First-principles data

compound & symmetry & theory & remark & result \\
\hline
Ge₇Si & Pmn2₁ & LDA & - & unit cell volume 343.6 Å³; number of formula units Z 2 \\
Li₂PdSb & F4̄3m & HSEsol & - & unit cell volume (16 atoms) 246.3 Å³; volume per atom 15.40 Å³ \\
Ag₂BiSbO₄ & C2 & r²SCAN & doubtful: two programs disagree under PBEsol & unit cell volume 274.9 Å³; number of formula units Z 2; volume per atom 17.18 Å³ \\
BeSeO₄ & C222₁ & r2SCAN+rVV10 & - & unit cell volume 285.8 Å³; number of formula units Z 4 \\
B3 BeSe & - & r2SCANh & - & unit cell volume (8 atoms) 137.2 Å³; volume per atom 17.15 Å³ \\
BaSrHfNbO₆ & P4/nmm & MACE-MPA-0 (machine-learned potential) & - & unit cell volume 285.7 Å³; number of formula units Z 2 \\
Mo₆CuPt & Pm3̄ & GAM & - & unit cell volume 122.2 Å³; number of formula units Z 1 \\
AlB2 & P6/mmm & PBEsol & - & unit cell volume (3 atoms) 25.41 Å³ \\
Zn₃Se₂Te & P3m1 & PET-MAD-S 1.6 (machine-learned potential) & - & unit cell volume 295.9 Å³; number of formula units Z 2; volume per atom 24.66 Å³ \\
FePSe₃ & R3̄ & rev-vdW-DF2 & doubtful: it relaxed to a cell whose proportions differ from the given one's by over 8% & unit cell volume (hexagonal axes) 580.6 Å³; number of formula units Z 6; volume per atom 19.35 Å³ \\
Sr2N2S & C2/c & r²SCAN & - & unit cell volume (Z = 4) 409.8 Å³ \\
AgCuCdSiS4 & I-4 & BLYP & - & unit cell volume 364.1 Å³; number of formula units Z 2 \\
RhSnBr5 & P21 & r²SCAN & - & unit cell volume (14 atoms) 483.8 Å³ \\
Ti₂ZnN & R3̄m & r2SCAN+D3(BJ)-ATM & - & unit cell volume (hexagonal axes, Z = 3) 153.3 Å³ \\
MoIr₅Al₄ & P4/mmm & PET-OMAD-S (machine-learned potential) & - & unit cell volume (Z = 1) 136.0 Å³ \\
Ti6PdAs2 & P-62m & PET-OMat-S (machine-learned potential) & - & unit cell volume 147.9 Å³; number of atoms in the cell 9; volume per atom 16.44 Å³ \\